Crystal  Symmetry  Method  Result
Na2ZnSiO4  Pc  r2SCAN  n (E ∥ b) 1.632
Wadsley–Roth VNb₉O₂₅  -  r2SCAN  refractive index n⊥ for polarisation normal to c 2.312; refractive index for polarisation parallel to the c-axis 2.282